First-principles data

Task: estimate the DFT-r2SCAN result for tetragonal FeCoRhPt [I-4m2, No. 119].
Answer: absorption cross section per unit volume of a small sphere in water from 400 to 700 nm 10 μm²/μm³ and absorption cross section per unit volume of a small sphere in water from 700 to 1350 nm 4.4 μm²/μm³

Task: estimate the DFT-r2SCAN result for tetragonal La2Ir3ZnSn4 [P-4m2, No. 115].
Answer: absorption cross section per unit volume of a small sphere in water from 400 to 700 nm 20 μm²/μm³ and absorption cross section per unit volume of a small sphere in water from 700 to 1350 nm 6.8 μm²/μm³

Q: What does DFT-r2SCAN give for rhombohedral La2CuAl6Si4 [R-3m, No. 166]?
A: The absorption cross section per unit volume of a small sphere in water from 400 to 700 nm is 10 μm²/μm³ and the absorption cross section per unit volume of a small sphere in water from 700 to 1350 nm is 5.3 μm²/μm³.

Task: estimate the DFT-r2SCAN result for La3Zn2In3 [Cmcm].
Answer: absorption cross section per unit volume of a small sphere in water from 400 to 700 nm 17 μm²/μm³ and absorption cross section per unit volume of a small sphere in water from 700 to 1350 nm 4.7 μm²/μm³

Task: estimate the r2SCAN+rVV10 result for LaAsSe [Cmce].
Answer: absorption cross section per unit volume of a small sphere in water from 400 to 700 nm 11 μm²/μm³ and absorption cross section per unit volume of a small sphere in water from 700 to 1350 nm 3.7 μm²/μm³

Task: estimate the r2SCAN+rVV10 result for Mg2InSb2 [P-3m1].
Answer: absorption cross section per unit volume of a small sphere in water from 400 to 700 nm 8.6 μm²/μm³ and absorption cross section per unit volume of a small sphere in water from 700 to 1350 nm 5.6 μm²/μm³

Task: estimate the r2SCAN+rVV10 result for rhombohedral PbSn2As2 [R-3m, No. 166].
Answer: absorption cross section per unit volume of a small sphere in water from 400 to 700 nm 6.9 μm²/μm³ and absorption cross section per unit volume of a small sphere in water from 700 to 1350 nm 2.0 μm²/μm³

Q: What does DFT-r2SCAN give for tetragonal Rh5PdGa4 [P4/mmm, No. 123]?
A: The absorption cross section per unit volume of a small sphere in water from 400 to 700 nm is 17 μm²/μm³ and the absorption cross section per unit volume of a small sphere in water from 700 to 1350 nm is 5.2 μm²/μm³.

Task: estimate the DFT-r2SCAN result for orthorhombic La2PtCuGe4 [Amm2, No. 38].
Answer: absorption cross section per unit volume of a small sphere in water from 400 to 700 nm 16 μm²/μm³ and absorption cross section per unit volume of a small sphere in water from 700 to 1350 nm 5.2 μm²/μm³

Task: estimate the DFT-r2SCAN result for tetragonal PtCu4Zn4 [I4/mmm, No. 139].
Answer: absorption cross section per unit volume of a small sphere in water from 400 to 700 nm 24 μm²/μm³ and absorption cross section per unit volume of a small sphere in water from 700 to 1350 nm 1.7 μm²/μm³

Q: What does DFT-r2SCAN give for orthorhombic Pd2Ag2Au7 [Immm, No. 71]?
A: The absorption cross section per unit volume of a small sphere in water from 400 to 700 nm is 22 μm²/μm³ and the absorption cross section per unit volume of a small sphere in water from 700 to 1350 nm is 5.7 μm²/μm³.

Task: estimate the DFT-r2SCAN result for rhombohedral Ti3Ru4Si [R-3m, No. 166].
Answer: absorption cross section per unit volume of a small sphere in water from 400 to 700 nm 5.9 μm²/μm³ and absorption cross section per unit volume of a small sphere in water from 700 to 1350 nm 0.95 μm²/μm³

Task: estimate the DFT-r2SCAN result for orthorhombic SrPtSn4 [Cmcm, No. 63].
Answer: absorption cross section per unit volume of a small sphere in water from 400 to 700 nm 15 μm²/μm³ and absorption cross section per unit volume of a small sphere in water from 700 to 1350 nm 4.0 μm²/μm³

Q: What does DFT-r2SCAN give for orthorhombic Mo2CoB2 [Immm, No. 71]?
A: The absorption cross section per unit volume of a small sphere in water from 400 to 700 nm is 11 μm²/μm³ and the absorption cross section per unit volume of a small sphere in water from 700 to 1350 nm is 3.8 μm²/μm³.

Q: What does DFT-r2SCAN give for hexagonal MoZn3 [P6_3/mmc, No. 194]?
A: The absorption cross section per unit volume of a small sphere in water from 400 to 700 nm is 11 μm²/μm³ and the absorption cross section per unit volume of a small sphere in water from 700 to 1350 nm is 4.8 μm²/μm³.

Task: estimate the DFT-r2SCAN result for tetragonal La2Pt3GaAl4 [P-4m2, No. 115].
Answer: absorption cross section per unit volume of a small sphere in water from 400 to 700 nm 22 μm²/μm³ and absorption cross section per unit volume of a small sphere in water from 700 to 1350 nm 5.4 μm²/μm³